Calculated properties

Tb2Fe17C3 in R-3m, rhombohedral
functional: r²SCAN
energy above the convex hull: 47 meV per atom
electronic DOS g(EF): 0.51 per eV per atom
γ_band: 26.4 mJ/(mol K²)
density ρ: 7.88 g/cm³
total magnetic moment μ_tot excluding 4f electrons: 41.88 μB per formula unit

ZrRu3Al2 in P4/mmm, tetragonal
functional: r²SCAN
energy above the convex hull: 45 meV per atom
cohesive energy: 5.98 eV per atom
electronic DOS g(EF): 0.61 per eV per atom
γ_band: 8.58 mJ/(mol K²)
density ρ: 8.47 g/cm³

Ca10Bi4O3 in I4/mmm, tetragonal
functional: r2SCAN+rVV10
energy above the convex hull: 82 meV per atom
cohesive energy: 4.16 eV per atom
electronic DOS g(EF): 0.38 per eV per atom
γ_band: 15.3 mJ/(mol K²)
density ρ: 5.21 g/cm³
E_form (SOC): -1.730 eV per atom

Ce4Ga2O4S5 in P1, triclinic
functional: r²SCAN
energy above the convex hull: 43 meV per atom
cohesive energy: 5.69 eV per atom
electronic DOS g(EF): 0.75 per eV per atom
γ_band: 26.7 mJ/(mol K²)
density ρ: 5.45 g/cm³

Fe2Co2NiIrAl2 in P-4m2
functional: r²SCAN
energy above the convex hull: 79 meV per atom
cohesive energy: 5.18 eV per atom
electronic DOS g(EF): 0.37 per eV per atom
γ_band: 7.04 mJ/(mol K²)
density ρ: 9.08 g/cm³
E_form (SOC): -0.455 eV per atom

CaRuPtSi2 in I-4m2
functional: r²SCAN
energy above the convex hull: 0.0 meV per atom
cohesive energy: 5.63 eV per atom
electronic DOS g(EF): 0.28 per eV per atom
γ_band: 3.35 mJ/(mol K²)
density ρ: 7.73 g/cm³
E_form (SOC): -0.941 eV per atom

NaRhTeO6 in P-31c, trigonal
functional: r²SCAN
energy above the convex hull: 80 meV per atom
cohesive energy: 3.95 eV per atom
electronic DOS g(EF): 0.18 per eV per atom
γ_band: 3.78 mJ/(mol K²)
density ρ: 4.95 g/cm³
E_form (SOC): -1.078 eV per atom

BaRuSi in Cmcm
functional: r2SCAN+rVV10
energy above the convex hull: 8 meV per atom
cohesive energy: 5.18 eV per atom
electronic DOS g(EF): 0.58 per eV per atom
γ_band: 4.08 mJ/(mol K²)
density ρ: 5.09 g/cm³

U4PdGa12 in Im-3m, cubic
functional: r²SCAN
energy above the convex hull: 0.0 meV per atom
cohesive energy: 4.01 eV per atom
electronic DOS g(EF): 0.34 per eV per atom
γ_band: 13.4 mJ/(mol K²)
density ρ: 9.84 g/cm³
E_form (SOC): -0.473 eV per atom

LaYGa4 in I-4m2
functional: r²SCAN
energy above the convex hull: 26 meV per atom
cohesive energy: 4.01 eV per atom
electronic DOS g(EF): 0.50 per eV per atom
γ_band: 7.08 mJ/(mol K²)
density ρ: 6.28 g/cm³

YNiAl4 in Pmma, orthorhombic
functional: r²SCAN
energy above the convex hull: 64 meV per atom
cohesive energy: 4.37 eV per atom
electronic DOS g(EF): 0.46 per eV per atom
γ_band: 6.54 mJ/(mol K²)
density ρ: 4.15 g/cm³

La2ScPt4Zn3 in P-4m2, tetragonal
functional: r²SCAN
energy above the convex hull: 71 meV per atom
cohesive energy: 4.85 eV per atom
electronic DOS g(EF): 0.49 per eV per atom
γ_band: 11.5 mJ/(mol K²)
density ρ: 10.85 g/cm³
E_form (SOC): -0.932 eV per atom

HfAuZn3 in Pnma
functional: r²SCAN
energy above the convex hull: 80 meV per atom
cohesive energy: 3.07 eV per atom
electronic DOS g(EF): 0.38 per eV per atom
γ_band: 4.45 mJ/(mol K²)
density ρ: 11.37 g/cm³
E_form (SOC): -0.239 eV per atom

Ni3Zn2Al8 in Cmmm, orthorhombic
functional: r²SCAN
energy above the convex hull: 60 meV per atom
cohesive energy: 3.83 eV per atom
electronic DOS g(EF): 0.29 per eV per atom
γ_band: 9.0 mJ/(mol K²)
density ρ: 4.49 g/cm³

MgTa2Rh3 in P4/mmm, tetragonal
functional: r²SCAN
energy above the convex hull: 54 meV per atom
cohesive energy: 6.20 eV per atom
electronic DOS g(EF): 0.71 per eV per atom
γ_band: 10.02 mJ/(mol K²)
density ρ: 12.42 g/cm³
E_form (SOC): -0.543 eV per atom

HfCrFe in Imma, orthorhombic
functional: r²SCAN
energy above the convex hull: 93 meV per atom
cohesive energy: 4.87 eV per atom
electronic DOS g(EF): 0.66 per eV per atom
γ_band: 4.65 mJ/(mol K²)
density ρ: 10.57 g/cm³
E_form (SOC): -0.039 eV per atom

Ir5Zn2GeB2 in P4/mbm, tetragonal
functional: r²SCAN
energy above the convex hull: 37 meV per atom
cohesive energy: 5.76 eV per atom
electronic DOS g(EF): 0.12 per eV per atom
γ_band: 2.7 mJ/(mol K²)
density ρ: 15.53 g/cm³
E_form (SOC): -0.255 eV per atom

Cs3Sc2PaSe6 in C2/m, monoclinic
functional: r2SCAN+rVV10
energy above the convex hull: 12 meV per atom
cohesive energy: 4.57 eV per atom
electronic DOS g(EF): 0.51 per eV per atom
γ_band: 14.4 mJ/(mol K²)
density ρ: 5.49 g/cm³
E_form (SOC): -1.752 eV per atom

Rb2BrCl4 in P21/m, monoclinic
functional: r2SCAN+rVV10
energy above the convex hull: 73 meV per atom
cohesive energy: 2.55 eV per atom
electronic DOS g(EF): 0.07 per eV per atom
γ_band: 1.12 mJ/(mol K²)
density ρ: 3.03 g/cm³

Sc4Ge2Sb in I-42d, tetragonal
functional: r²SCAN
energy above the convex hull: 49 meV per atom
cohesive energy: 4.72 eV per atom
electronic DOS g(EF): 0.62 per eV per atom
γ_band: 10.22 mJ/(mol K²)
density ρ: 4.99 g/cm³
E_form (SOC): -0.943 eV per atom

Hf3Ni2Zn in P4/mmm
functional: r²SCAN
energy above the convex hull: 100 meV per atom
cohesive energy: 5.29 eV per atom
electronic DOS g(EF): 0.86 per eV per atom
γ_band: 12.18 mJ/(mol K²)
density ρ: 12.1 g/cm³
E_form (SOC): -0.320 eV per atom

TaNb2C3 in C2/m, monoclinic
functional: r²SCAN
energy above the convex hull: 13 meV per atom
cohesive energy: 7.94 eV per atom
electronic DOS g(EF): 0.31 per eV per atom
γ_band: 4.44 mJ/(mol K²)
density ρ: 9.95 g/cm³
E_form (SOC): -0.655 eV per atom

Y6Co2Ir in C2/m
functional: r²SCAN
energy above the convex hull: 66 meV per atom
cohesive energy: 4.84 eV per atom
electronic DOS g(EF): 0.62 per eV per atom
γ_band: 13.14 mJ/(mol K²)
density ρ: 6.55 g/cm³
E_form (SOC): -0.250 eV per atom

YAuGa6 in P4/mmm, tetragonal
functional: r²SCAN
energy above the convex hull: 48 meV per atom
cohesive energy: 3.41 eV per atom
electronic DOS g(EF): 0.19 per eV per atom
γ_band: 3.52 mJ/(mol K²)
density ρ: 7.65 g/cm³
E_form (SOC): -0.347 eV per atom